First-principles data

Q: What does DFT-HSE06 give for Ba₅Nb₂O₁₀ (space group #36)?
A: The unit cell volume is 1170 Å³ and the number of formula units Z is 4.

Q: What does DFT-PBEsol give for N₆Nb₃Ti₂Zr (space group #156)?
A: The unit cell volume is 123.3 Å³ and the number of atoms in the cell is 12.

Q: What does r²SCAN+U+rVV10 give for F₆MoRbV (space group #47)?
A: The unit cell volume is 142.2 Å³ and the number of formula units Z is 1.

Q: What does rVV10 give for CrNbS₄ (space group #187) (remark: doubtful)?
A: The unit cell volume is 110.4 Å³, the number of atoms in the cell is 6 and the volume per atom is 18.40 Å³.

Q: What does DFT-r2SCAN give for DyPbZr (space group #129)?
A: The unit cell volume is 160.4 Å³ and the number of formula units Z is 2.

Q: What does r²SCAN+U+rVV10 give for La10Cu7O22 (space group Cmmm)?
A: The unit cell volume (78 atoms) is 1076 Å³ and the volume per atom is 13.80 Å³.

Q: What does DFT-r2SCAN give for HgPbSeTe (space group #156)?
A: The unit cell volume (Z = 3) is 451.1 Å³ and the volume per atom is 37.59 Å³.

Task: estimate the DFT-r2SCAN result for Br₆CsGeSc (space group #149).
Answer: unit cell volume (9 atoms) 354.6 Å³ and volume per atom 39.39 Å³

Q: What does r²SCAN+rVV10 give for C16H18Cu4I4N6 (space group P-1)?
A: The unit cell volume (48 atoms) is 589.9 Å³.

Q: What does MACE-MPA-0 (machine-learned potential) give for Zn2Cr3AlSe8 (space group R-3m)?
A: The unit cell volume (hexagonal axes) is 896.5 Å³ and the number of formula units Z is 3.

Q: What does r²SCAN+SOC give for Al₆Cu₃HfSc₂ (space group #12)?
A: The unit cell volume (Z = 2) is 384.0 Å³.

Q: What does r²SCAN+rVV10 give for LaNbS₆Sc₂ (space group #11)?
A: The unit cell volume is 405.8 Å³ and the number of formula units Z is 2.

Task: estimate the DFT-PBEsol result for Pt5Cu (space group P4/mmm).
Answer: unit cell volume 86.58 Å³ and number of atoms in the cell 6

Task: estimate the DFT-PBE result for GdSi₂Ti (space group #31).
Answer: unit cell volume 147.5 Å³ and number of formula units Z 2

Q: What does MACE-MPA-0 (machine-learned potential) give for GeO₈Si₂Ti (space group #5)?
A: The unit cell volume is 400.9 Å³, the number of atoms in the cell is 24 and the volume per atom is 16.70 Å³.

Q: What does DFT-r2SCAN give for DyTe₄Tl (space group #125)?
A: The unit cell volume (12 atoms) is 404.4 Å³.

Q: What does PBE+D3(BJ) give for NiTe2 (space group C2/m)?
A: The unit cell volume (6 atoms) is 130.5 Å³.

Q: What does SevenNet-l3i5 (machine-learned potential) give for NbO₆Sr₂Zr (space group #123)?
A: The unit cell volume is 142.2 Å³, the number of formula units Z is 1 and the volume per atom is 14.22 Å³.

Task: estimate the vdW-DF3-opt2 result for MoS₄Zn (space group #82).
Answer: unit cell volume (Z = 2) 278.4 Å³ and volume per atom 23.20 Å³

Q: What does SCAN give for MoSi₂W (space group #187)?
A: The unit cell volume is 58.40 Å³ and the number of formula units Z is 1.

Task: estimate the DFT-PBEsol result for Mo₂N₂TaW (space group #99).
Answer: unit cell volume (6 atoms) 71.64 Å³

Task: estimate the DFT-r2SCAN result for NpO₅Pu (space group #15).
Answer: unit cell volume (Z = 4) 448.0 Å³

Task: estimate the HISS result for LuO₈ScV₂ (space group #119).
Answer: unit cell volume 290.4 Å³ and number of formula units Z 2

Task: estimate the HSE12 result for Mo₄NbW (space group #35).
Answer: unit cell volume 189.5 Å³ and number of atoms in the cell 12